Computed values

formula; space group; case; functional; room-temperature linewidth of the acceptor emission band [eV]; total Huang-Rhys (HR) factor of the defect centre
AgLuSe₂; No. 62; As incorporated on the Se sublattice (AsSe); the study of a defect (r2SCAN, along one configuration coordinate); 0.31; 18.3